First-principles data

At the r2SCAN+rVV10 level, Pt$_{4}$Ge$_{3}$Sb$_{2}$Te$_{3}$ (P1, no. 1) shows a net magnetic moment of 0.00 μB per formula unit. At the HSE06 level, Li$_{2}$MgTiO$_{4}$ (C2, no. 5) shows a net magnetic moment of 0.00 μB per formula unit. According to PBEsol, Fe$_{2}$Co$_{2}$Pd$_{3}$Ni (P2/m, no. 10) (remark: another spin order may be lower) has a net magnetic moment of 11.34 μB per formula unit. At the r2SCAN+rVV10 level, Ba$_{4}$Bi$_{3}$TeO$_{12}$ (R$\bar{3}$, no. 148) shows a net magnetic moment of 0.00 μB per formula unit. At the r2SCAN level, Gd$_{3}$CuSiS$_{7}$ (P6$_{3}$, no. 173) shows a net magnetic moment of 7.00 μB per formula unit. At the r2SCAN level, Li$_{6}$TiSi (Cmcm, no. 63) shows a net magnetic moment of 0.00 μB per formula unit. At the r2SCAN+rVV10 level, Tl$_{3}$PaPu$_{3}$S$_{8}$ (R$\bar{3}$m, no. 166) shows a net magnetic moment of 0.00 μB per formula unit. At the revTPSS level, ErBi (Fm$\bar{3}$m, no. 225) (remark: 4f moments left out) shows a net magnetic moment of 0.00 μB per formula unit.